DFT results

- o'-P2O5 (Pnma, No. 62): r2SCAN+rVV10 vibrational entropy S_vib at T = 50 K 4.9 J/(mol K), vibrational entropy S_vib at T = 100 K 21.0 J/(mol K), vibrational entropy S_vib at T = 200 K 60.2 J/(mol K), vibrational entropy S_vib at T = 298 K 95.9 J/(mol K), vibrational entropy S_vib at T = 600 K 183.4 J/(mol K), vibrational entropy S_vib at T = 1000 K 261.8 J/(mol K) [measured: P4O10 (hexagonal, R3c): standard entropy 228.86 J/(mol K) (298.15 K)]
- SnS2 (R-3m, No. 166): r2SCAN+rVV10 vibrational entropy S_vib at T = 50 K 9.0 J/(mol K), vibrational entropy S_vib at T = 100 K 26.7 J/(mol K), vibrational entropy S_vib at T = 200 K 61.2 J/(mol K), vibrational entropy S_vib at T = 298 K 87.0 J/(mol K), vibrational entropy S_vib at T = 600 K 136.5 J/(mol K), vibrational entropy S_vib at T = 1000 K 174.3 J/(mol K) [measured: SnS2 (hexagonal, P-3m1): standard entropy 87.4 J/(mol K) (298 K)]
- La3ScO6 (Cmc21): DFT (r2SCAN) vibrational entropy S_vib at T = 50 K 18 J/(mol K), vibrational entropy S_vib at T = 100 K 65 J/(mol K), vibrational entropy S_vib at T = 200 K 161 J/(mol K), vibrational entropy S_vib at T = 298 K 238 J/(mol K), vibrational entropy S_vib at T = 600 K 396 J/(mol K), vibrational entropy S_vib at T = 1000 K 519 J/(mol K)
- KCr3Se3 (P63/m, No. 176): DFT (r2SCAN) vibrational entropy S_vib at T = 50 K 29.4 J/(mol K), vibrational entropy S_vib at T = 100 K 88.9 J/(mol K), vibrational entropy S_vib at T = 200 K 184.1 J/(mol K), vibrational entropy S_vib at T = 298 K 248.5 J/(mol K), vibrational entropy S_vib at T = 600 K 366.8 J/(mol K), vibrational entropy S_vib at T = 1000 K 455.0 J/(mol K)
- Sr2GdSbO6 (P21/c): DFT (r2SCAN) vibrational entropy S_vib at T = 50 K 18 J/(mol K), vibrational entropy S_vib at T = 100 K 67 J/(mol K), vibrational entropy S_vib at T = 200 K 161 J/(mol K), vibrational entropy S_vib at T = 298 K 235 J/(mol K), vibrational entropy S_vib at T = 600 K 390 J/(mol K), vibrational entropy S_vib at T = 1000 K 513 J/(mol K)
- ordered Mg0.2Cd0.8Se (R3m, No. 160): r2SCAN+rVV10 vibrational entropy S_vib at T = 50 K 16.2 J/(mol K), vibrational entropy S_vib at T = 100 K 35.6 J/(mol K), vibrational entropy S_vib at T = 200 K 64.0 J/(mol K), vibrational entropy S_vib at T = 298 K 82.6 J/(mol K), vibrational entropy S_vib at T = 600 K 116.6 J/(mol K), vibrational entropy S_vib at T = 1000 K 142.0 J/(mol K)
- Mg2NiO4 (Imma, No. 74): r2SCAN+U vibrational entropy S_vib at T = 50 K 2.1 J/(mol K), vibrational entropy S_vib at T = 100 K 12.6 J/(mol K), vibrational entropy S_vib at T = 200 K 51.1 J/(mol K), vibrational entropy S_vib at T = 298 K 93.1 J/(mol K), vibrational entropy S_vib at T = 600 K 193.2 J/(mol K), vibrational entropy S_vib at T = 1000 K 277.2 J/(mol K)
- PdGeF6 (R-3): DFT (r2SCAN) vibrational entropy S_vib at T = 50 K 14.4 J/(mol K), vibrational entropy S_vib at T = 100 K 49.6 J/(mol K), vibrational entropy S_vib at T = 200 K 121.6 J/(mol K), vibrational entropy S_vib at T = 298 K 180.8 J/(mol K), vibrational entropy S_vib at T = 600 K 304.0 J/(mol K), vibrational entropy S_vib at T = 1000 K 402.4 J/(mol K)
- Pt(SO4)2 (C2/m, No. 12): r2SCAN+rVV10 vibrational entropy S_vib at T = 100 K 56 J/(mol K), vibrational entropy S_vib at T = 200 K 123 J/(mol K), vibrational entropy S_vib at T = 298 K 184 J/(mol K), vibrational entropy S_vib at T = 600 K 327 J/(mol K), vibrational entropy S_vib at T = 1000 K 453 J/(mol K)
- Ba3HfSn2O9 (P-3m1, No. 164): DFT (r2SCAN) vibrational entropy S_vib at T = 50 K 27 J/(mol K), vibrational entropy S_vib at T = 100 K 102 J/(mol K), vibrational entropy S_vib at T = 200 K 248 J/(mol K), vibrational entropy S_vib at T = 298 K 362 J/(mol K), vibrational entropy S_vib at T = 600 K 596 J/(mol K), vibrational entropy S_vib at T = 1000 K 780 J/(mol K)
- Sr5Bi3F (I4/mcm, No. 140): r2SCAN+rVV10 vibrational entropy S_vib at T = 50 K 82.8 J/(mol K), vibrational entropy S_vib at T = 100 K 190.8 J/(mol K), vibrational entropy S_vib at T = 200 K 328.5 J/(mol K), vibrational entropy S_vib at T = 298 K 414.9 J/(mol K), vibrational entropy S_vib at T = 600 K 569.7 J/(mol K), vibrational entropy S_vib at T = 1000 K 684.0 J/(mol K)
- spinel Y2CdSe4: r2SCAN+rVV10 vibrational entropy S_vib at T = 50 K 39.2 J/(mol K), vibrational entropy S_vib at T = 100 K 107.8 J/(mol K), vibrational entropy S_vib at T = 200 K 209.3 J/(mol K), vibrational entropy S_vib at T = 298 K 275.1 J/(mol K), vibrational entropy S_vib at T = 600 K 394.1 J/(mol K), vibrational entropy S_vib at T = 1000 K 483.0 J/(mol K)
- Sm(HCO2)3 (R3m, No. 160): DFT (r2SCAN) vibrational entropy S_vib at T = 50 K 13 J/(mol K), vibrational entropy S_vib at T = 100 K 53 J/(mol K), vibrational entropy S_vib at T = 200 K 136 J/(mol K), vibrational entropy S_vib at T = 298 K 202 J/(mol K), vibrational entropy S_vib at T = 600 K 343 J/(mol K), vibrational entropy S_vib at T = 1000 K 473 J/(mol K)
- BaMgTe2O7 (Ama2, No. 40): DFT (r2SCAN) vibrational entropy S_vib at T = 50 K 19 J/(mol K), vibrational entropy S_vib at T = 100 K 63 J/(mol K), vibrational entropy S_vib at T = 200 K 151 J/(mol K), vibrational entropy S_vib at T = 298 K 227 J/(mol K), vibrational entropy S_vib at T = 600 K 390 J/(mol K), vibrational entropy S_vib at T = 1000 K 524 J/(mol K)
- CaPtGa2 (Cmcm): DFT (r2SCAN) vibrational entropy S_vib at T = 50 K 18.8 J/(mol K), vibrational entropy S_vib at T = 100 K 56.8 J/(mol K), vibrational entropy S_vib at T = 200 K 114.0 J/(mol K), vibrational entropy S_vib at T = 298 K 151.6 J/(mol K), vibrational entropy S_vib at T = 600 K 219.6 J/(mol K), vibrational entropy S_vib at T = 1000 K 270.4 J/(mol K)
- orthorhombic CuS: DFT (r2SCAN) vibrational entropy S_vib at T = 50 K 9.0 J/(mol K), vibrational entropy S_vib at T = 100 K 23.4 J/(mol K), vibrational entropy S_vib at T = 200 K 47.4 J/(mol K), vibrational entropy S_vib at T = 298 K 64.8 J/(mol K), vibrational entropy S_vib at T = 600 K 97.8 J/(mol K), vibrational entropy S_vib at T = 1000 K 122.8 J/(mol K) [measured: CuS (hexagonal, P63/mmc): standard entropy 66.5 J/(mol K) (298 K)]
- Gd2S3-type Y2O3 (Pnma, No. 62): DFT (r2SCAN) vibrational entropy S_vib at T = 50 K 5.5 J/(mol K), vibrational entropy S_vib at T = 100 K 23.5 J/(mol K), vibrational entropy S_vib at T = 200 K 67.0 J/(mol K), vibrational entropy S_vib at T = 298 K 104.0 J/(mol K), vibrational entropy S_vib at T = 600 K 182.0 J/(mol K), vibrational entropy S_vib at T = 1000 K 243.5 J/(mol K) [measured: Y2O3 (cubic, Ia-3): standard entropy 99 J/(mol K) (298 K)]
- BaRh(PO4)2 (C2/m, No. 12): DFT (r2SCAN) vibrational entropy S_vib at T = 50 K 19 J/(mol K), vibrational entropy S_vib at T = 100 K 60 J/(mol K), vibrational entropy S_vib at T = 200 K 143 J/(mol K), vibrational entropy S_vib at T = 298 K 214 J/(mol K), vibrational entropy S_vib at T = 600 K 377 J/(mol K), vibrational entropy S_vib at T = 1000 K 517 J/(mol K)
- La2S3 (Pnma): r2SCAN+rVV10 vibrational entropy S_vib at T = 50 K 15.5 J/(mol K), vibrational entropy S_vib at T = 100 K 53.0 J/(mol K), vibrational entropy S_vib at T = 200 K 118.0 J/(mol K), vibrational entropy S_vib at T = 298 K 163.0 J/(mol K), vibrational entropy S_vib at T = 600 K 247.0 J/(mol K), vibrational entropy S_vib at T = 1000 K 310.0 J/(mol K) [measured: standard entropy 165 J/(mol K) (rhomb, 298 K)]
- huntite-type NdGa3(BO3)4: DFT (r2SCAN) vibrational entropy S_vib at T = 50 K 16 J/(mol K), vibrational entropy S_vib at T = 100 K 64 J/(mol K), vibrational entropy S_vib at T = 200 K 182 J/(mol K), vibrational entropy S_vib at T = 298 K 292 J/(mol K), vibrational entropy S_vib at T = 600 K 550 J/(mol K), vibrational entropy S_vib at T = 1000 K 778 J/(mol K)
- LaFe4P12 (Im-3, No. 204): DFT (r2SCAN) vibrational entropy S_vib at T = 50 K 10 J/(mol K), vibrational entropy S_vib at T = 100 K 56 J/(mol K), vibrational entropy S_vib at T = 200 K 201 J/(mol K), vibrational entropy S_vib at T = 298 K 330 J/(mol K), vibrational entropy S_vib at T = 600 K 598 J/(mol K), vibrational entropy S_vib at T = 1000 K 809 J/(mol K)
- Zn2GaO2N (Cmc21, No. 36): DFT (r2SCAN) vibrational entropy S_vib at T = 50 K 7.2 J/(mol K), vibrational entropy S_vib at T = 100 K 30.6 J/(mol K), vibrational entropy S_vib at T = 200 K 79.2 J/(mol K), vibrational entropy S_vib at T = 298 K 120.6 J/(mol K), vibrational entropy S_vib at T = 600 K 210.6 J/(mol K), vibrational entropy S_vib at T = 1000 K 283.8 J/(mol K)
- Ag4Au4In (I4/mmm, No. 139): DFT (r2SCAN) vibrational entropy S_vib at T = 50 K 86.4 J/(mol K), vibrational entropy S_vib at T = 100 K 201.6 J/(mol K), vibrational entropy S_vib at T = 200 K 344.7 J/(mol K), vibrational entropy S_vib at T = 298 K 432.0 J/(mol K), vibrational entropy S_vib at T = 600 K 587.7 J/(mol K), vibrational entropy S_vib at T = 1000 K 702.0 J/(mol K)
- TbPt2Si2 (I4/mmm, No. 139): DFT (r2SCAN) vibrational entropy S_vib at T = 50 K 30.5 J/(mol K), vibrational entropy S_vib at T = 100 K 74.0 J/(mol K), vibrational entropy S_vib at T = 200 K 138.0 J/(mol K), vibrational entropy S_vib at T = 298 K 182.0 J/(mol K), vibrational entropy S_vib at T = 600 K 265.0 J/(mol K), vibrational entropy S_vib at T = 1000 K 328.0 J/(mol K)